Calculated properties

Fe₃Pd₄Cu₂ in C2/m by DFT (r2SCAN) → main component Vzz of the EFG tensor at Cu -1.09 ×10²¹ V/m², asymmetry parameter η of the Cu EFG tensor 0.71, Cu quadrupolar coupling magnitude 5.80 MHz, highest nuclear quadrupole resonance frequency of copper 3.14 MHz
CdSbAsO₆ in P3̄1c by DFT (r2SCAN) → main component Vzz of the EFG tensor at As 1.64 ×10²¹ V/m², asymmetry parameter η of the As EFG tensor 0.00, As quadrupolar coupling magnitude 12.4 MHz, highest nuclear quadrupole resonance frequency of arsenic 6.18 MHz, main component Vzz of the EFG tensor at O -11.6 ×10²¹ V/m², asymmetry parameter η of the O EFG tensor 0.65
BeB12C2 in R-3m by DFT (r2SCAN) → main component Vzz of the EFG tensor at Be -1.34 ×10²¹ V/m², asymmetry parameter η of the Be EFG tensor 0.00, Be quadrupolar coupling magnitude 1.71 MHz, highest nuclear quadrupole resonance frequency of beryllium 0.857 MHz, main component Vzz of the EFG tensor at C 2.72 ×10²¹ V/m², asymmetry parameter η of the C EFG tensor 0.00
MgPaSbO₆ in P3̄1c by DFT (r2SCAN) → main component Vzz of the EFG tensor at Mg 0.43 ×10²¹ V/m², asymmetry parameter η of the Mg EFG tensor 0.00, Mg quadrupolar coupling magnitude 2.05 MHz, highest nuclear quadrupole resonance frequency of magnesium 0.616 MHz, main component Vzz of the EFG tensor at Pa -18.5 ×10²¹ V/m², asymmetry parameter η of the Pa EFG tensor 0.00
Cs₄ZnGe₂O₇ in P1̄ by DFT (r2SCAN) → main component Vzz of the EFG tensor at Zn 18.7 ×10²¹ V/m², asymmetry parameter η of the Zn EFG tensor 0.11, Zn quadrupolar coupling magnitude 55.1 MHz, highest nuclear quadrupole resonance frequency of zinc 16.5 MHz, main component Vzz of the EFG tensor at Ge -10.1 ×10²¹ V/m², asymmetry parameter η of the Ge EFG tensor 0.66
Mn₂Ni₃Al in P3̄m1 by DFT (r2SCAN) → main component Vzz of the EFG tensor at Al 0.10 ×10²¹ V/m², asymmetry parameter η of the Al EFG tensor 0.00, Al quadrupolar coupling magnitude 0.370 MHz, highest nuclear quadrupole resonance frequency of aluminum 0.111 MHz
Cu₄Au₃Al₂ in P1̄ by DFT (r2SCAN) → main component Vzz of the EFG tensor at Al 0.61 ×10²¹ V/m², asymmetry parameter η of the Al EFG tensor 0.71, Al quadrupolar coupling magnitude 2.14 MHz, highest nuclear quadrupole resonance frequency of aluminum 0.596 MHz
AuGeSiP₃ in Cm by DFT (r2SCAN) → main component Vzz of the EFG tensor at Ge -4.19 ×10²¹ V/m², asymmetry parameter η of the Ge EFG tensor 0.13, Ge quadrupolar coupling magnitude 19.9 MHz, highest nuclear quadrupole resonance frequency of germanium 3.31 MHz, main component Vzz of the EFG tensor at Si -1.95 ×10²¹ V/m²
BaIn₂TiF₈ in P2/m by r²SCAN+U → main component Vzz of the EFG tensor at Ba 9.82 ×10²¹ V/m², asymmetry parameter η of the Ba EFG tensor 0.07, Ba quadrupolar coupling magnitude 56.1 MHz, highest nuclear quadrupole resonance frequency of barium 28.1 MHz, main component Vzz of the EFG tensor at In 7.50 ×10²¹ V/m², asymmetry parameter η of the In EFG tensor 0.43
Y₂W₄Zn₃C₃ in C2/c by DFT (r2SCAN) → main component Vzz of the EFG tensor at Y 8.48 ×10²¹ V/m², asymmetry parameter η of the Y EFG tensor 0.44
Zr5SbAs2 in I4/mcm by DFT (r2SCAN) → main component Vzz of the EFG tensor at Sb 6.78 ×10²¹ V/m², asymmetry parameter η of the Sb EFG tensor 0.00, Sb quadrupolar coupling magnitude 89.0 MHz, highest nuclear quadrupole resonance frequency of antimony 26.7 MHz, main component Vzz of the EFG tensor at As 6.11 ×10²¹ V/m², asymmetry parameter η of the As EFG tensor 0.52
CsMgVO4 in P21/m by DFT (r2SCAN) → main component Vzz of the EFG tensor at Cs -8.19 ×10²¹ V/m², asymmetry parameter η of the Cs EFG tensor 0.98, Cs quadrupolar coupling magnitude 0.680 MHz, highest nuclear quadrupole resonance frequency of cesium 0.131 MHz, main component Vzz of the EFG tensor at Mg 1.49 ×10²¹ V/m², asymmetry parameter η of the Mg EFG tensor 0.42
Na₂CdPtO₄ in P2/m by DFT (r2SCAN) → main component Vzz of the EFG tensor at Cd 15.2 ×10²¹ V/m², asymmetry parameter η of the Cd EFG tensor 0.22
Ba₂Pt₃AgGe₄ in P4̄m2 by DFT (r2SCAN) → main component Vzz of the EFG tensor at Ba 2.43 ×10²¹ V/m², asymmetry parameter η of the Ba EFG tensor 0.88, Ba quadrupolar coupling magnitude 13.8 MHz, highest nuclear quadrupole resonance frequency of barium 7.77 MHz, main component Vzz of the EFG tensor at Ag 4.83 ×10²¹ V/m², asymmetry parameter η of the Ag EFG tensor 0.00
CrMnNi₂ in I4̄m2 by DFT (r2SCAN) → main component Vzz of the EFG tensor at Cr 0.49 ×10²¹ V/m², asymmetry parameter η of the Cr EFG tensor 0.00, Cr quadrupolar coupling magnitude 1.77 MHz, highest nuclear quadrupole resonance frequency of chromium 0.883 MHz, main component Vzz of the EFG tensor at Mn 0.70 ×10²¹ V/m², asymmetry parameter η of the Mn EFG tensor 0.00
SrRhGe₃ in I4mm by DFT (r2SCAN) → main component Vzz of the EFG tensor at Sr 1.23 ×10²¹ V/m², asymmetry parameter η of the Sr EFG tensor 0.00, Sr quadrupolar coupling magnitude 9.09 MHz, highest nuclear quadrupole resonance frequency of strontium 1.51 MHz, main component Vzz of the EFG tensor at Rh -1.16 ×10²¹ V/m², asymmetry parameter η of the Rh EFG tensor 0.00
La₈CoIrPd₂ in P2/m by DFT (r2SCAN) → main component Vzz of the EFG tensor at Co 4.30 ×10²¹ V/m², asymmetry parameter η of the Co EFG tensor 0.35, Co quadrupolar coupling magnitude 43.7 MHz, highest nuclear quadrupole resonance frequency of cobalt 9.24 MHz, main component Vzz of the EFG tensor at Pd -17.2 ×10²¹ V/m², asymmetry parameter η of the Pd EFG tensor 0.45
TlYGeCl₆ in P312 by r²SCAN+rVV10 → main component Vzz of the EFG tensor at Tl -0.081 ×10²¹ V/m², asymmetry parameter η of the Tl EFG tensor 0.00, main component Vzz of the EFG tensor at Y 0.36 ×10²¹ V/m², asymmetry parameter η of the Y EFG tensor 0.00, main component Vzz of the EFG tensor at Ge 0.058 ×10²¹ V/m², asymmetry parameter η of the Ge EFG tensor 0.00
Ba₂Mn₂S₅ in P4/mmm by DFT (r2SCAN) → main component Vzz of the EFG tensor at Mn 3.55 ×10²¹ V/m², asymmetry parameter η of the Mn EFG tensor 0.00, Mn quadrupolar coupling magnitude 28.3 MHz, highest nuclear quadrupole resonance frequency of manganese 8.50 MHz
Nb₅GaSn₂ in I4/mcm by DFT (r2SCAN) → main component Vzz of the EFG tensor at Ga 4.89 ×10²¹ V/m², asymmetry parameter η of the Ga EFG tensor 0.00, Ga quadrupolar coupling magnitude 20.2 MHz, highest nuclear quadrupole resonance frequency of gallium 10.1 MHz, main component Vzz of the EFG tensor at Sn 10.5 ×10²¹ V/m², asymmetry parameter η of the Sn EFG tensor 0.09
MgRh₃In₂ in Cmmm by DFT (r2SCAN) → main component Vzz of the EFG tensor at Mg 0.13 ×10²¹ V/m², asymmetry parameter η of the Mg EFG tensor 0.23, Mg quadrupolar coupling magnitude 0.611 MHz, highest nuclear quadrupole resonance frequency of magnesium 0.181 MHz
Sc₃NiAu₂Zn₃ in P6̄2m by DFT (r2SCAN) → main component Vzz of the EFG tensor at Sc -1.01 ×10²¹ V/m², Sc quadrupolar coupling magnitude 5.35 MHz, highest nuclear quadrupole resonance frequency of scandium 1.15 MHz, main component Vzz of the EFG tensor at Zn 1.39 ×10²¹ V/m², asymmetry parameter η of the Zn EFG tensor 0.06
Ba₃SrNb₂O₉ in P3̄m1 by DFT (r2SCAN) → main component Vzz of the EFG tensor at Sr -8.93 ×10²¹ V/m², asymmetry parameter η of the Sr EFG tensor 0.00, Sr quadrupolar coupling magnitude 65.8 MHz, highest nuclear quadrupole resonance frequency of strontium 11.0 MHz, main component Vzz of the EFG tensor at Nb 2.89 ×10²¹ V/m², asymmetry parameter η of the Nb EFG tensor 0.00
CaPdPb in Pnma by DFT (r2SCAN) → main component Vzz of the EFG tensor at Ca 0.58 ×10²¹ V/m², asymmetry parameter η of the Ca EFG tensor 0.37, Ca quadrupolar coupling magnitude 0.570 MHz, highest nuclear quadrupole resonance frequency of calcium 0.120 MHz, main component Vzz of the EFG tensor at Pd 6.81 ×10²¹ V/m², asymmetry parameter η of the Pd EFG tensor 0.28